{"formula": "elpasolite-type K2NaGaF6", "sg": "Fm-3m", "xc": "DFT-HSE06", "computed electronic band gap [eV]": 8.83}
{"formula": "In4TeSSe2", "sg": "Cm", "case": "sheet, 1 layer", "xc": "PET-OMat-S+D3(BJ) (machine-learned potential)", "energy of cleavage [J/m²]": 0.30}
{"formula": "Cd(OH)Br", "sg": "Pnma, No. 62", "xc": "DFT-r2SCAN", "crystallographic density D_x [g cm⁻³]": 4.98, "energy relative to competing phases [meV per atom]": -14, "cohesive energy of the solid [eV per atom]": 3.05}
{"formula": "CaBeAl3", "sg": "I4mm", "xc": "DFT-r2SCAN", "phonon-limited resistivity at 300 K along the most conductive direction (r2SCAN) [μΩ-cm]": 6.79, "ratio of the largest to the smallest principal resistivity calculated with r2SCAN": 4.52, "r2SCAN electron-phonon resistivity at 77 K in the Ziman approximation [μΩ-cm]": 0.74, "phonon-limited TCR at 300 K [% per K]": 0.42, "Drude mean free time of electrons at 300 K from the r2SCAN functional [fs]": 22.9, "plasma energy ħω_p (r2SCAN) [eV]": 4.83}
{"formula": "W2Mo3S3Se7", "sg": "Cm, No. 8", "case": "ultrathin sheet, 2 layers", "xc": "rVV10", "energy of cleavage [J/m²]": 0.47}
{"formula": "SrLaBi", "sg": "Imm2", "xc": "SevenNet-0 (machine-learned potential)", "mean atomic volume [Å3/atom]": 37.1}
{"formula": "GaAs:Be (30% GaP, [Be] = 10^16.6 cm⁻³, growth temperature 720 °C, anion share 0.4)", "xc": "VASP (PBEsol)", "log₁₀ of the free-hole density n_h in cm⁻³": 16.59, "base-10 logarithm of the equilibrium solubility in cm⁻³": 20.44, "dopant supersaturation [eV]": -1.12}
{"formula": "TlBr", "sg": "P63/mmc", "case": "temperature: 300", "xc": "PET-OMAD, anharmonic (SCPH) (on a structure that the potential relaxed and DFT didn't)", "static frequency of the softest supercell mode at 300 K from SCPH with an MLIP [1/cm]": 11, "static frequency of the softest cell-doubling mode at 300 K (SCPH, machine-learned potential) [1/cm]": 12, "anharmonicity measure σ^A at 300 K (SCPH, MLIP)": 0.51, "SCPH phonon free energy at 300 K using a machine learning interatomic potential [meV per atom]": -114.6, "lowest temperature of dynamical stability from SCPH with an MLIP [K]": 0.0}
{"formula": "AcTc2Ru2Ge2", "sg": "Cmmm, No. 65", "xc": "PBEsol with the coupling to phonons", "electronic heat capacity coefficient γ_el [mJ/(mol K²)]": 6.27}
{"formula": "Co3Ga2Al", "sg": "P4/mmm, No. 123", "xc": "DFT-r2SCAN", "modulus of elasticity in shear [GPa]": 109, "modulus of elasticity in tension [GPa]": 271}
{"formula": "MoCo2Ag", "sg": "P4/mmm, No. 123", "xc": "MACE-MPA-0 (machine-learned potential)", "lowest zone-center optical phonon frequency (negative if imaginary) [1/cm]": -33.01}
{"formula": "Th2Pt3Te", "sg": "P4mm, No. 99", "xc": "DFT-r2SCAN", "net magnetic moment μ [μB per atom]": 0.00}
{"formula": "NaAl6Ge", "sg": "Cmcm, No. 63", "xc": "r2SCAN+rVV10", "net magnetic moment μ [μB per atom]": 0.00}
{"formula": "CuGaSiSe4", "sg": "I-4, No. 82", "xc": "r2SCAN+rVV10", "modulus of elasticity in shear [GPa]": 29.5, "modulus of elasticity in tension [GPa]": 74.8}
{"formula": "cubic perovskite CsCdF3", "sg": "Pm-3m, No. 221", "xc": "PBE+D3", "mean atomic volume [Å3/atom]": 18.9}
{"formula": "WMoCAl", "sg": "P3m1, No. 156", "case": "on the lattice of WMoCSi", "xc": "DFT (LDA)", "computed electronic band gap [eV]": 0.00}
{"formula": "system CHI2(CN)", "xc": "VASP (vdW-DF2)", "E_latt [kJ/mol]": 83.5, "volume per mole [cm³/mol]": 90.2}
{"formula": "Cs2LiMnC6N6", "sg": "Fm-3m", "case": "-2% uniaxial strain along [110]", "xc": "DFT-PBE", "maximum local spin moment [μB]": 1.796, "E_strained − E_unstrained [meV per atom]": -0.900, "stress along the uniaxial loading direction (positive for tension) [GPa]": -0.168}
{"formula": "MnHg8O", "sg": "C2/m, No. 12", "xc": "DFT-PBEsol", "crystallographic density D_x [g cm⁻³]": 13.11, "DOS at E_F [per eV per atom]": 0.26}
{"formula": "ZnCo4O5", "sg": "I-4", "xc": "a test of r2SCAN's magnetic order (no splitting calculated)", "HSE06-calculated average altermagnetic (AM) splitting of opposite-spin bands [eV]": 0.000}
{"formula": "CoNiSn2", "sg": "P4/mmm, No. 123", "xc": "DFT (LDA)", "density of states within about 0.2 eV of the Fermi energy [states/eV per atom]": 0.641, "Fermi velocity averaged over the Fermi surface [10⁵ m/s]": 3.851}
{"formula": "ZrGeTe3Se", "sg": "P21/m", "case": "temperature: 300, carriers: holes, doping: 18", "xc": "DFT-r2SCAN", "computed fundamental gap including spin–orbit effects [eV]": 0.21}
{"formula": "TmPt5", "sg": "F-43m", "xc": "DFT-r2SCAN", "crystallographic density D_x [g cm⁻³]": 18.48, "energy relative to competing phases [meV per atom]": 95, "DOS at E_F [per eV per atom]": 0.81}
{"formula": "Ca2Au3Bi", "sg": "Pmm2, No. 25", "xc": "DFT-r2SCAN", "crystallographic density D_x [g cm⁻³]": 10.05, "energy relative to competing phases [meV per atom]": 58, "cohesive energy of the solid [eV per atom]": 3.52, "DOS at E_F [per eV per atom]": 0.34}
{"formula": "PdP4S6", "sg": "F-43m, No. 216", "xc": "r2SCAN+rVV10", "mean atomic volume [Å3/atom]": 24.7}
{"formula": "CoFe", "sg": "P-6m2", "case": "(11-20) surface, 7.4 Å film", "expt.": "bulk CoFe (phase not stated): band gap 0 eV (metallic, no gap)", "xc": "DFT-PBE", "remark": "doubtful", "computed electronic band gap [eV]": 0.00}
{"formula": "Ta2NbMoC4", "sg": "C2/m, No. 12", "xc": "TPSS", "density of states within about 0.2 eV of the Fermi energy [states/eV per atom]": 0.314}
{"formula": "AuPbBi", "sg": "F-43m, No. 216", "xc": "r2SCAN with spin-orbit coupling", "r2SCAN mean spin splitting at E_F [meV]": 110}
{"formula": "TlIF6", "sg": "R-3", "xc": "r2SCAN+rVV10", "mean atomic volume [Å3/atom]": 18.5}
{"formula": "Lu(SeO3)F", "sg": "P21/m", "xc": "HSE06, of the electrons alone, at long wavelengths", "double refraction": 0.209, "index of refraction (n)": 1.652}
{"formula": "GdCr3Si2", "sg": "P6/mmm", "xc": "DFT-r2SCAN", "bulk modulus B_0 [GPa]": 96}
{"formula": "HgHfS3", "sg": "C2/m, No. 12", "xc": "r2SCAN+rVV10", "remark": "without LO-TO splitting", "highest optical phonon frequency at Γ [1/cm]": 411}